Calculated properties

Mn2TiO5 in Cc was studied in r2SCAN+U, where its cell volume V equals 336.6 Å³ and its number of formula units Z equals 4.
Sc3Sb2Te in P63/mmc was studied in r2SCAN+rVV10, where its cell volume V equals 302.6 Å³, its number of formula units Z equals 2 and its volume per atom equals 25.22 Å³.
Li2Ni12P7 in P-6 was studied in r2SCAN+rVV10, where its cell volume V equals 240.9 Å³, its number of atoms in the cell equals 21 and its volume per atom equals 11.47 Å³.
Sc4InC2S in P-6m2 was studied in LAK, where its cell volume V (Z = 1) equals 140.7 Å³.